Cs₂Ce₂NpS₆ (space group C2/m); r²SCAN+rVV10; volume per atom: 33 Å3/atom
Na₂MoO₃(SeO₃) (space group P2₁3); r2SCAN; enthalpy of formation: -1.8 eV atom⁻¹
Mg₄NiRh (space group Cmmm), ε_biax = -1% in the (010) plane; HSE06; volume per atom: 17 Å3/atom
PdVSe4 (space group R-3m); r2SCAN; bulk modulus K: 25 GPa